We ran r²SCAN+SOC on tetragonal Ag2GeMgTe4 (#121) (remark: The undoped crystal's own electrons and holes change the coefficient by 10 μV/K or more up to 10¹⁸ per cm³ at 300 K, up to 10¹⁹ at 600 K and up to 10²⁰ at 900 K, and the second set's often at heavier doping and lower temperature too. Those values, of which some even have their sign reversed, hang on the gap, and on giving electrons and holes the same relaxation time. r2SCAN usually makes a gap too narrow. HSE06 gives these bands a gap of 0.60 eV) and found that its intrinsic a-axis thermopower at 300 K is -229 μV/K, its intrinsic a-axis thermopower at 600 K is -125 μV/K, its intrinsic a-axis thermopower at 900 K is -67 μV/K, its intrinsic c-axis thermopower at 300 K is -250 μV/K, its intrinsic c-axis thermopower at 600 K is -44 μV/K and its intrinsic c-axis thermopower at 900 K is 56 μV/K.
When trigonal ordered InSe0.5S0.5 (#156) is calculated with HSE06+SOC, the intrinsic a-axis thermopower at 600 K is -519 μV/K, the intrinsic a-axis thermopower at 900 K is -370 μV/K, the intrinsic c-axis thermopower at 600 K is -298 μV/K and the intrinsic c-axis thermopower at 900 K is -211 μV/K.